* 4H-BaCrO3 (#194), neutral O vacancy defect (Vac_O) (site 2 of 2), 40-atom supercell, elemental reference states: DFT-PBEsol (remark: not the ground state) E_form 3.38 eV
* SrVO3 (#11), neutral O vacancy defect (Va_O), 2e site (0.52, 0.25, 0.12), under O-rich conditions: r²SCAN+U E_form 5.57 eV
* CuMnTe2 (#115), neutral interstitial Cu (Cu_i), 32-atom supercell, elemental reference states: rev-vdW-DF2 (remark: doubtful: it includes the strain energy of another functional's geometry) E_form -0.04 eV
* InGa2AlAs4 (#38), neutral Ga-on-As antisite (Ga_As) (next to 2 Ga and 2 In), 64-atom supercell, elemental reference states: DFT (r2SCAN) E_form 2.16 eV